formula; symmetry; case; functional; remark; result
crystalline Mo3Zr on amorphous Al2O3 with 7 O/nm² between them; -; -; r2SCAN with HSE06 band edges; "a learned potential made the glass; doubtful"; Schottky barrier height for holes 4.061 eV
Ge3As2O9; P63/m; -; r2SCAN; -; cell volume per atom 15.1 Å^3/atom
P-3m1 La2O3(01-11) on Fm-3m LaN(100); -; -; r2SCAN+rVV10; -; "work of separation W_sep 0.945 J/m^2; smallest cross-interface atomic separation 2.42 Å; interface dipole potential step ΔV -0.151 eV"
trigonal Br₂Hg; P3̄m1, No. 164; valence-band holes; r2SCAN with spin–orbit coupling; -; "S at carrier concentration 1e+18 cm⁻³ and T = 600 K 787 μV/K; S at carrier concentration 1e+19 cm⁻³ and T = 600 K 590 μV/K; S at carrier concentration 1e+20 cm⁻³ and T = 600 K 396 μV/K; S at carrier concentration 1e+21 cm⁻³ and T = 600 K 223 μV/K"
orthorhombic Cd₂RhTh(041) surface; Cmcm, No. 63; -; r2SCAN; -; surface energy γ 1.30 J/m^2
hexagonal Ba₃Fe₂O₉Rh; P6₃mc, No. 186; -; r2SCAN+U; may be too low, without LO-TO splitting; highest phonon frequency ω_max 726 cm-1
TaNiPt2; Pmmn; -; r2SCAN; -; theoretical electronic band gap E_g with SOC included 0.00 eV
tetragonal CuIrSc₂; P4/mmm, No. 123; -; r2SCAN; -; "V_zz at the Sc nucleus -0.72 ×10²¹ V/m²; η_Q(Sc) 0.00; Sc quadrupolar coupling constant C_Q (absolute value) 3.81 MHz; highest nuclear quadrupole resonance frequency of scandium 0.816 MHz; V_zz at the Cu nucleus 1.12 ×10²¹ V/m²; η_Q(Cu) 0.00"
FeRhSi; P4/nmm; -; r2SCAN; -; "shear modulus G 73.8 GPa; E 198 GPa; lateral contraction ratio ν 0.34; theoretical density 8.17 g/cm^3; incompressibility K 212 GPa; universal anisotropy 3.9"
tetragonal Cd₂OS; I4̄2d, No. 122; -; r2SCAN; -; "r2SCAN-BTE κ_l ∥ a at 300 K 5.40 W/m-K; b-axis lattice thermal conductivity at 300 K from the Boltzmann transport equation with r2SCAN 5.40 W/m-K; κ_L,c(300 K) from DFT (r2SCAN) + phonon BTE 4.96 W/m-K; phonon mean free path at which the normalized cumulative κ_L reaches 0.5 (BTE with r2SCAN, T = 300 K) 40.5 nm; mean κ_lat at 300 K with no phonon–isotope scattering (r2SCAN phonon BTE) 5.36 W/m-K; 4ph scattering rate Γ_4ph normalised by the total rate for heat-carrying modes at 300 K (BTE with r2SCAN force constants) 19.4 %"
BaSrPtGa; R3m; -; r2SCAN+rVV10; -; "L* value 75; CIELAB a* -2; CIE 1976 b* coordinate 2; CIELAB chroma C* 3"
hexagonal GeHf₆Sb₂; P6̄2m, No. 189; -; r2SCAN; -; "unscreened Drude plasma frequency ħω_p 1.82 eV; minimum Drude plasma frequency over polarization directions 1.76 eV; lowest bulk plasmon energy 17.83 eV; localized surface plasmon resonance quality factor −ε_1/ε_2 at 633 nm 0.03; α_s (opaque sample) 44 %; visible transmittance T_vis at a film thickness of 10 nm 19 %"
orthorhombic Ga₂SiSnSr₃; Imm2, No. 44; -; r2SCAN; -; theoretical energy band gap 0.00 eV
AuRhSe2; R-3m; -; r2SCAN; -; "shortest Au–Se bond length 2.42 Å; shortest Rh–Se bond length 2.48 Å"
C13H15BrF4N2; Cc; -; HSE06; -; theoretical energy band gap 4.13 eV
trigonal GeO₈Si₃; P3₂21, No. 154; valence-band holes; r2SCAN with spin–orbit coupling; The holes are so heavy that they may hop rather than move in bands, which the calculation assumes; "S at carrier concentration 1e+18 cm⁻³ and T = 900 K 888 μV/K; S at carrier concentration 1e+19 cm⁻³ and T = 900 K 690 μV/K; S at carrier concentration 1e+20 cm⁻³ and T = 900 K 491 μV/K; S at carrier concentration 1e+21 cm⁻³ and T = 900 K 293 μV/K"
YNi3Cu2; P6/mmm; -; HSE12s+SOC; -; lowest optical phonon frequency at Γ (imaginary shown as negative) 32.48 cm-1
monoclinic Cl₃Cr; -; -; r2SCAN+U+rVV10; -; "rms vibrational amplitude of chromium along a single axis at T = 0 K 0.044 Å; rms vibrational amplitude of chlorine along a single axis at T = 0 K 0.056 Å"
tetragonal AlO₆PtTa; P4₂nm, No. 102; valence-band holes; HSE06 with spin–orbit coupling; -; "S at carrier concentration 1e+18 cm⁻³ and T = 900 K 822 μV/K; S at carrier concentration 1e+19 cm⁻³ and T = 900 K 624 μV/K; S at carrier concentration 1e+20 cm⁻³ and T = 900 K 425 μV/K; S at carrier concentration 1e+21 cm⁻³ and T = 900 K 225 μV/K"
Li2AlB5O10; P21/c; -; r2SCAN; -; theoretical min. direct gap 6.33 eV
ScPd6In; P4/mmm; -; r2SCAN; -; bulk modulus B_0 160 GPa
tetragonal Cl₂K; I4/mmm, No. 139; fixed RbCl₂ cell; PBEsol; without LO-TO splitting; highest-frequency Γ mode without LO–TO splitting 380 cm-1
cubic N₇Zr₈; Fm3̄m, No. 225; -; r2SCAN; -; formation energy per atom -1.83 eV/atom
tetragonal FePd₃Pt₄; I4/mmm, No. 139; -; PBEsol; doubtful; net spin moment 0.65 μ_B/atom